Calculated properties

tetragonal AgInSe2 by PBE+D3 => unit cell volume (Z = 4) 444.0 Å³, volume per atom 27.75 Å³
Al3CoTa2 (R-3m, no. 166) by MACE-MPA-0 (machine-learned potential) => unit cell volume (hexagonal axes, Z = 3) 266.7 Å³
B6Y (Pm-3m, no. 221) by revPBE => unit cell volume (Z = 1) 69.86 Å³
B2GaN4Sc (Amm2, no. 38) by PET-MAD-S 1.6 (machine-learned potential) => unit cell volume (16 atoms) 144.7 Å³, volume per atom 9.044 Å³
Ru (Fm-3m) by PBEsol => unit cell volume 54.00 Å³, number of atoms in the cell 4, volume per atom 13.50 Å³
CdSb4SeTl4 (R3m, no. 160) by PBEsol => unit cell volume (hexagonal axes, 30 atoms) 1054 Å³
Al2GeMgNa4O8 (Pc, no. 7) by r2SCAN => unit cell volume 409.3 Å³, number of atoms in the cell 32
Cs2Au2TiTe4 (C222) by r2SCAN+rVV10 => unit cell volume 611.6 Å³, number of atoms in the cell 18
C2SiTi (P63mc, no. 186) by PET-OMat-S (machine-learned potential) => unit cell volume (Z = 2) 95.22 Å³, volume per atom 11.90 Å³
As2CdK4 (R-3m, no. 166) by PBEsol => unit cell volume (hexagonal axes, 21 atoms) 787.8 Å³, volume per atom 37.52 Å³
Y2SbSe (R-3m) by r2SCAN => unit cell volume (hexagonal axes) 322.6 Å³, number of formula units Z 3
AlCaLaO4 (I4mm, no. 107) by LDA => unit cell volume 162.9 Å³, number of formula units Z 2
GeSb3Ti5 (P63/mcm, no. 193) by r2SCAN => unit cell volume (18 atoms) 322.6 Å³, volume per atom 17.92 Å³
pyrochlore Ca2O7Ta2 by HSE06 => unit cell volume (88 atoms) 1138 Å³, volume per atom 12.93 Å³
ThHfN2Te (I-4m2) by r2SCAN => unit cell volume 413.0 Å³, number of formula units Z 4
AlCo2Si2 (P-3m1, no. 164) by rSCAN => unit cell volume 60.48 Å³, number of formula units Z 1
Be6O8Si (Cmc21, no. 36) by r2SCAN => unit cell volume 457.8 Å³, number of atoms in the cell 60
FrHgSe3Y (Cmcm, no. 63) by r2SCAN+rVV10 => unit cell volume 758.2 Å³, number of atoms in the cell 24
IrNiPdRuYZn (Cm, no. 8) by r2SCAN => unit cell volume 2206 Å³, number of formula units Z 24
Al2LaO6Y (R32, no. 155) by LAK => unit cell volume (hexagonal axes, 30 atoms) 322.6 Å³, volume per atom 10.75 Å³
GaInN5Sc3 (Imm2, no. 44) by PET-OMat-S+D3(BJ) (machine-learned potential) => unit cell volume 224.8 Å³, number of formula units Z 2
tetragonal SnTiO3 (P4mm) by HSE06 => unit cell volume (5 atoms) 66.96 Å³
TiSSe (P3m1) by LDA => unit cell volume 57.07 Å³, number of atoms in the cell 3
NbO4V (P-4m2, no. 115) by MACE-MPA-0 (machine-learned potential) => unit cell volume (6 atoms) 61.57 Å³